PBE gives AgCu2Sb in P3m1 a unit cell volume (Z = 3) of 212.5 Å³.

r2SCAN gives Gd2PtAl6Si4 in R-3m a unit cell volume (hexagonal axes, 39 atoms) of 764.0 Å³.

r2SCAN predicts that NaCl has a unit cell volume (8 atoms) of 176.3 Å³.

r2SCAN+rVV10 gives Cs2Cu3Zn3Se6 in R32 a unit cell volume (hexagonal axes, Z = 3) of 997.9 Å³.

HSE03+SOC gives W2MoCo2Si4 in P3m1 a unit cell volume (Z = 1) of 131.8 Å³ and a volume per atom of 14.65 Å³.

r2SCAN gives Rb2FeCrS4 in Fddd a unit cell volume of 1748 Å³, a number of atoms in the cell of 64 and a volume per atom of 27.32 Å³.

LDA gives SrPb2Te3 in P-3m1 a unit cell volume (6 atoms) of 200.2 Å³.

TM gives Mo2Si in P-31m a unit cell volume of 156.3 Å³, a number of formula units Z of 3 and a volume per atom of 17.37 Å³.

r2SCAN+U+rVV10 predicts that Na2InVBr6 in P1 has a unit cell volume of 294.6 Å³ and a number of atoms in the cell of 10.

LDA gives CsMgF3 in Pm-3m a unit cell volume of 69.17 Å³, a number of formula units Z of 1 and a volume per atom of 13.83 Å³.

r2SCAN+rVV10 gives SiTe in P6_3/mmc a unit cell volume (4 atoms) of 98.56 Å³.

OFR2 gives zinc-blende CdS a unit cell volume (Z = 4) of 200.3 Å³.

PBE gives KBiTi2O6 in P4/mmm a unit cell volume (10 atoms) of 121.6 Å³.

GFN1-xTB (tight binding) predicts that Al6AsP5 in Cm has a unit cell volume (24 atoms) of 514.3 Å³ and a volume per atom of 21.43 Å³.

MACE-MPA-0 (machine-learned potential) predicts that AgCoO2 in R-3m has a unit cell volume (hexagonal axes) of 132.4 Å³, a number of formula units Z of 3 and a volume per atom of 11.03 Å³.

mBEEF gives NbVRu in I4mm a unit cell volume of 88.07 Å³ and a number of formula units Z of 2.

TPSS predicts that ScSn2TaO6 in Fm-3m has a unit cell volume (Z = 4) of 537.2 Å³.

PBEsol predicts that arsenopyrite FeAsS has a unit cell volume (12 atoms) of 167.7 Å³.

PBEsol gives zinc-blende GaN in F-43m a unit cell volume of 90.92 Å³ and a number of formula units Z of 4.

MACE-MPA-0 (machine-learned potential) gives Zr5Mn5Si6 in P31m a unit cell volume (Z = 1) of 256.2 Å³.

HSE06 predicts that Cs2KTlF6 in Fm-3m has a unit cell volume of 850.8 Å³ and a number of formula units Z of 4.

HSE06 gives Cd4HgSe2Te3 in R3m a unit cell volume (hexagonal axes) of 982.9 Å³ and a number of formula units Z of 3.

PBE predicts that TaW in Cmmm has a unit cell volume (4 atoms) of 68.09 Å³ and a volume per atom of 17.02 Å³.

LDA predicts that Ti2RhC in P6_3/mmc has a unit cell volume (Z = 2) of 96.84 Å³.

r2SCAN gives LaMgRhIn3 in Pmma a unit cell volume (Z = 2) of 274.1 Å³.

r2SCAN predicts that CdBeSe2 in Pmn2_1 has a unit cell volume of 178.2 Å³, a number of atoms in the cell of 8 and a volume per atom of 22.27 Å³.

r2SCAN predicts that Ag6HgAl6O13 in P-1 has a unit cell volume (Z = 2) of 591.8 Å³.

r2SCAN+D3(BJ) predicts that Ge2H8N2 in P21/c has a unit cell volume (24 atoms) of 255.5 Å³.

r2SCAN gives InGa2AlAs4 in Cm a unit cell volume of 386.0 Å³ and a number of atoms in the cell of 16.

PBEsol predicts that ScIn2AlN4 in P4/mmm has a unit cell volume of 91.00 Å³ and a number of formula units Z of 1.

SevenNet-l3i5 (machine-learned potential) predicts that LiAgTa2O6 in R32 has a unit cell volume (hexagonal axes, Z = 3) of 353.6 Å³.

HSE06 predicts that Ca4Zn2Al in R-3m has a unit cell volume (hexagonal axes, 21 atoms) of 610.9 Å³.